Formula & Space group & System & Method & Result \\
\hline
Rb$_2$AgRhH$_6$ & P$\bar{3}$m1 & - & G0W0+BSE & optical gap (lowest bright exciton) 3.811 eV; n at 589 nm including e–h interaction 1.950 \\
C$_5$FeO$_5$ & C2/c & under an applied pressure of 0.5 GPa & HSE06+BSE & optical gap (lowest bright exciton) 2.441 eV \\
CsKPtH$_2$ & R3m & - & HSE06+BSE & optical gap (lowest bright exciton) 1.859 eV \\
C$_5$FeS$_5$ & C2/c & - & HSE06+BSE & optical gap (lowest bright exciton) 2.006 eV \\